Simulation summary

Sm2YMn4Sn4 (space group Immm, no. 71) by PBEsol -> magnetic moment per atom 2.27 Bohr magnetons per atom
CsPb2TiCl8 (space group P-1, no. 2) by r2SCAN+U+rVV10 -> magnetic moment per atom 0.08 Bohr magnetons per atom
Gd7Pt3 (space group P63mc, no. 186) by r2SCAN -> magnetic moment per atom 5.48 Bohr magnetons per atom
LiCd (space group P-6m2, no. 187) by r2SCAN -> magnetic moment per atom 0.00 Bohr magnetons per atom